Simulation summary

* TiCr₂La₂BaO₉(110) surface (#65), outermost layer a half-occupied layer of BaO, subsurface CrO₂, from the bulk band edges: r2SCAN+U valence band maximum below the vacuum level 3.5 eV
* AgCo₂S₄ (#227), at p = 2.5 GPa: PET-OMAD-S (machine-learned potential) cell volume per atom 15 Å^3/atom
* LaIr2Sn2 (I4/mmm): DFT-PBEsol lowest zone-center optical phonon frequency (negative if imaginary) 74.09 cm^-1
* In₃CuCo (#156): DFT-PBEsol lowest zone-center optical phonon frequency (negative if imaginary) 104.5 cm^-1, phonon-induced electrical resistivity parallel to the basal plane at 300 K 9.038 micro-ohm cm, 300 K lattice-scattering resistivity along c 16.45 micro-ohm cm, λ 0.156, conduction-electron mean free path at 300 K 16.17 nm
* LaBa₂O₃ (#71), Coᵢ center: DFT-r2SCAN binding energy of a single interstitial Co atom -2.86 eV, effective volume of one added cobalt atom 17.9 Å^3, total magnetic moment of the cell with one extra Co atom relative to the pristine cell 0.00 μ_B
* LiCuSi2B12 (C2/m): DFT-HSE06 calculated band gap E_g 2.0 eV
* Ag3NbCl2F6 (C2/m): r2SCAN shifted to the HSE06 gap optical absorption edge at 1 μm⁻¹ (direct transitions only) 3.63 eV, calculated absorption onset energy minus bandgap 0.13 eV, optical absorption edge at 10 μm⁻¹ (direct transitions only) 3.77 eV, direct contribution to the absorption coefficient at 589 nm 0.00 per μm, ideal PCE at 0.5 μm absorber thickness (direct transitions only) 0.8 %
* Pd₇YSi₂(100) surface (#139), film thickness 6.0 Å: DFT-PBEsol surface energy γ 1.7 J m-2
* Pb3O4 (Pbam), +1% uniaxial strain along [100], other dimensions held: DFT-PBEsol hole eff. mass (directional harmonic avg.) 0.460 m₀, E_strain 0.301 meV atom⁻¹, σ_uniaxial (tensile > 0) 0.558 GPa
* Ag₃Gd₂RbTe₅ (#63): r2SCAN+rVV10 mean atomic spin moment of gadolinium including its induced spin density 7 μ_B
* silver lanthanum molybdate (#82): DFT-r2SCAN electron DOS mass m_de 3.4 m₀, effective density of states for electrons at T = 300 K 1.6e+20 per cm³, energy offset of the second conduction band from the first 0.17 eV, m_h 11 m₀, hole DOS effective mass 16 m₀, N_V (300 K) 1.6e+21 per cm³
* Fe₅ZrSi₃ (#123): PBEsol+DMFT at 600 K with a fixed double counting magnetic-ion contribution to the states at the poorer edge of the DMFT gap (0 if there is no gap or a wide band sets it) 0.00 %
* TaHfW2 (Fm-3m), on the lattice of TaNbW2: DFT-HSE06 calculated band gap E_g 0.0 eV
* HfYB₄ (#191): DFT-r2SCAN imaginary part of the dielectric constant due to interband transitions at 3 eV 14, imaginary part of the dielectric constant due to interband transitions at 5 eV 8.8
* Sn₃Zn₃Sc₂ (#47): DFT-r2SCAN Sc 3d partial density of states at the Fermi level per eV per Sc atom 0.69, Zn 3d partial density of states at the Fermi level per eV per Zn atom 0.008, Sn 5s partial density of states at the Fermi level per eV per Sn atom 0.072, Sn 5p partial density of states at the Fermi level per eV per Sn atom 0.25
* HZO (#7), Hᵢ–V_{Zr} pair, atomically ordered alloy: DFT-r2SCAN (remark: the host may rearrange around v_Zr–H_i(0); the host may rearrange around v_Zr(-1); v_Zr can rearrange into a lower defect) association energy (V_{Zr}⁻¹ + Hᵢ⁺¹ ⇌ (V_{Zr}–Hᵢ)⁰, positive = bound) 1.49 eV